Calculated properties

| Crystal | Space group | Method | Remark | Result |
|---|---|---|---|---|
| GdNi4P2 | P42/mnm | DFT-r2SCAN | metallic, and in good metals electrons carry most of the heat | bulk over shear modulus 2.13; longitudinal sound speed 5.88 km/s; transverse sound speed 3.16 km/s; mean sound speed 3.53 km/s; Debye temperature 448 K; minimum lattice thermal conductivity 1.2 W/(m K) |
| ScMn₂CP | Cmcm, No. 63 | DFT-r2SCAN | - | field gradient Vzz (Sc) 3.64 ×10²¹ V/m²; field gradient's asymmetry (Sc) 0.01; quadrupole coupling size (Sc) 19.4 MHz; highest NQR line (Sc) 4.15 MHz; field gradient Vzz (Mn) 3.16 ×10²¹ V/m²; field gradient's asymmetry (Mn) 0.58 |